Simulation summary

rVV10 predicts that a two-dimensional (2D) nanosheet of MoSSe (space group Pmmn) (thickness of 2 layers) has an energy of cleavage of 0.47 J m⁻².
r2SCAN+SOC predicts that Tl3Br2Cl (space group Immm) has a valence-band spin splitting of 0.00 meV, a valence-band spin-splitting coefficient α of 0.00 eV Å, a conduction-electron spin splitting of 0.00 meV and a k-linear conduction-band spin-splitting coefficient of 0.00 eV Å.